DFT results

GGA-PBEsol gives SrLaPSe (R3m) a lowest zone-centre optic mode frequency (negative when imaginary) of 97.35 1/cm.
PET-MAD-S 1.6 (machine-learned potential) predicts that Pb4SnS4Se (R-3m) (+1% equibiaxial strain in (0001)) has a lowest zone-centre optic mode frequency (negative when imaginary) of -28.37 1/cm.